First-principles data

Ti4PdZn3 (Pmma)
functional: DFT (r2SCAN)
formation energy relative to the convex hull: 37 meV atom⁻¹
cohesive energy: 3.72 eV atom⁻¹
DOS at E_F: 0.65 per eV per atom
Sommerfeld parameter γ from the bare DOS at E_F: 12.16 mJ/(mol K²)
mass per unit volume: 6.64 g cm⁻³